First-principles data

ScAg3Hg2 (P21/m), (301) face / r²SCAN / energy of hydrogen adsorption with the regularized-restored SCAN (r²SCAN) functional -0.12 eV / ΔE_ads(CO) at the r²SCAN level -1.07 eV / E_ads(H) − E_ads(CO) (r²SCAN) 0.95 eV
L12 Fe3Ga, (111) face, slab: large / r²SCAN / energy of hydrogen adsorption with the regularized-restored SCAN (r²SCAN) functional -1.00 eV / ΔE_ads(CH3) at the r²SCAN level -0.04 eV / E_ads(H) − E_ads(CH3) (r²SCAN) -0.95 eV
Ta2GaC MAX phase (P63/mmc), (0001) face / r²SCAN / energy of hydrogen adsorption with the regularized-restored SCAN (r²SCAN) functional -1.195 eV
VTe3 (Cmcm), (010) surface / r²SCAN / energy of hydrogen adsorption with the regularized-restored SCAN (r²SCAN) functional 0.57 eV
Ni2PtGa (P4/mmm), (111) face / r²SCAN / energy of hydrogen adsorption with the regularized-restored SCAN (r²SCAN) functional -0.67 eV
ZrTi2S (Cmcm), (010) face, slab: large / r²SCAN / energy of hydrogen adsorption with the regularized-restored SCAN (r²SCAN) functional -1.29 eV / ΔE_ads(OH) at the r²SCAN level -2.641 eV / E_ads(H) − E_ads(OH) (r²SCAN) 1.35 eV